Simulation summary

DFT-r2SCAN predicts that Cu8Zn (I4/mmm) has an energy above the ground-state hull of 0.0 meV/atom, an atomisation energy per atom of 3.66 eV atom⁻¹, a Fermi-level density of states of 0.28 per eV per atom, a bare Sommerfeld coefficient of 5.85 mJ/(mol K²) and a crystallographic density Dx of 9.09 g/cm3.

DFT-r2SCAN predicts that Ni2In3 (P-3m1) has an energy above the ground-state hull of 0.0 meV/atom, an atomisation energy per atom of 3.52 eV atom⁻¹, a Fermi-level density of states of 0.31 per eV per atom, a bare Sommerfeld coefficient of 3.70 mJ/(mol K²) and a crystallographic density Dx of 8.72 g/cm3.

DFT-r2SCAN predicts that Ag6AuZn (Amm2) has an energy above the ground-state hull of 27 meV/atom, an atomisation energy per atom of 2.80 eV atom⁻¹, a Fermi-level density of states of 0.28 per eV per atom, a bare Sommerfeld coefficient of 5.28 mJ/(mol K²), a crystallographic density Dx of 11.16 g/cm3 and a formation energy E_f calculated with spin–orbit coupling (SOC) of -0.037 eV atom⁻¹.

DFT-r2SCAN predicts that SrNbTeO6 (P-31c) has an energy above the ground-state hull of 132 meV/atom, an atomisation energy per atom of 5.33 eV atom⁻¹, a Fermi-level density of states of 0.38 per eV per atom, a bare Sommerfeld coefficient of 8.01 mJ/(mol K²), a crystallographic density Dx of 5.03 g/cm3 and a formation energy E_f calculated with spin–orbit coupling (SOC) of -2.264 eV atom⁻¹.

DFT-r2SCAN predicts that AuZn5Ga2 (Cm) has an energy above the ground-state hull of 69 meV/atom, an atomisation energy per atom of 2.08 eV atom⁻¹, a Fermi-level density of states of 0.27 per eV per atom, a bare Sommerfeld coefficient of 5.12 mJ/(mol K²), a crystallographic density Dx of 8.22 g/cm3 and a formation energy E_f calculated with spin–orbit coupling (SOC) of -0.027 eV atom⁻¹.

DFT-r2SCAN gives SrLaCuSi3 (Fmmm) an energy above the ground-state hull of 10 meV/atom, an atomisation energy per atom of 4.61 eV atom⁻¹, a Fermi-level density of states of 0.44 per eV per atom, a bare Sommerfeld coefficient of 6.30 mJ/(mol K²) and a crystallographic density Dx of 4.73 g/cm3.

DFT-r2SCAN gives FePt2Cu2 (C2/m) an energy above the ground-state hull of 70 meV/atom, an atomisation energy per atom of 4.96 eV atom⁻¹, a Fermi-level density of states of 0.40 per eV per atom, a bare Sommerfeld coefficient of 4.75 mJ/(mol K²), a crystallographic density Dx of 14.28 g/cm3 and a formation energy E_f calculated with spin–orbit coupling (SOC) of -0.181 eV atom⁻¹.

DFT-r2SCAN gives Sc5Zr5Ge6 (Amm2) an energy above the ground-state hull of 14 meV/atom, an atomisation energy per atom of 5.37 eV atom⁻¹, a Fermi-level density of states of 0.39 per eV per atom, a bare Sommerfeld coefficient of 14.6 mJ/(mol K²) and a crystallographic density Dx of 5.88 g/cm3.

DFT-r2SCAN gives HfNiCu4 (F-43m) an energy above the ground-state hull of 42 meV/atom, an atomisation energy per atom of 4.59 eV atom⁻¹, a Fermi-level density of states of 0.36 per eV per atom, a bare Sommerfeld coefficient of 5.04 mJ/(mol K²), a crystallographic density Dx of 10.64 g/cm3 and a formation energy E_f calculated with spin–orbit coupling (SOC) of -0.159 eV atom⁻¹.

DFT-r2SCAN predicts that Mn4Pd5Zn (P4/mmm) has an energy above the ground-state hull of 0.0 meV/atom, an atomisation energy per atom of 4.04 eV atom⁻¹, a Fermi-level density of states of 0.14 per eV per atom, a bare Sommerfeld coefficient of 3.3 mJ/(mol K²) and a crystallographic density Dx of 9.33 g/cm3.

r2SCAN+rVV10 gives Ba2LaS3 (C2/m) an energy above the ground-state hull of 31 meV/atom, an atomisation energy per atom of 5.41 eV atom⁻¹, a Fermi-level density of states of 0.32 per eV per atom, a bare Sommerfeld coefficient of 4.56 mJ/(mol K²) and a crystallographic density Dx of 4.77 g/cm3.

DFT-r2SCAN gives SrAuZn2Al (Imm2) an energy above the ground-state hull of 31 meV/atom, an atomisation energy per atom of 2.81 eV atom⁻¹, a Fermi-level density of states of 0.49 per eV per atom, a bare Sommerfeld coefficient of 5.80 mJ/(mol K²), a crystallographic density Dx of 7.07 g/cm3 and a formation energy E_f calculated with spin–orbit coupling (SOC) of -0.467 eV atom⁻¹.